DFT results

r²SCAN run on BiNa3Se3 (P213, no. 198) finished: volume of the conventional unit cell = 722.7 Å³, number of atoms in the cell = 28
r2SCAN+U run on Al2NiSiO6 (R3, no. 146) finished: volume of the conventional unit cell (hexagonal axes, Z = 3) = 256.5 Å³